Simulation summary

Calculations on C17H14FIO2S (space group P-1, #2) with r2SCAN+rVV10 yield a m_h at 6° to [100] of 3.5 m_e and a hole effective mass at 9° from the c axis of 20 m_e.

Calculations on Zn2TiWO6 (space group R3, #146) with r2SCAN+U yield a basal-plane hole effective mass of 1.9 m_e and a hole eff. mass (c direction) of 7.5 m_e.

Calculations on C14H10O2N2Cl2 (space group P-1, #2) with r2SCAN+rVV10 yield a hole effective mass m_h* at 4° from [010] of 3.0 m_e, a hole effective mass at 4° from the a* axis of 3.9 m_e and a hole effective mass m_h* at 3° from the (001) normal of 34 m_e.

Calculations on La3WO6(BO3) (space group P63) with r2SCAN meta-GGA yield a basal-plane hole effective mass of 17 m_e and a hole eff. mass (c direction) of 4.9 m_e.